DFT-r2SCAN gives LaYPdAg (Amm2) a C11 of 95.2 GPa, a C12 of 55.0 GPa, a C13 of 61.6 GPa, a C22 of 77.9 GPa, a C23 of 54.7 GPa and a C33 of 107 GPa.
r²SCAN+rVV10 predicts that RuAl(110)/K₂S(111), lattice match 3 (remark: this method failed a lab check: work of separation) has an ideal work of separation (W_sep) of 0.469 J/m².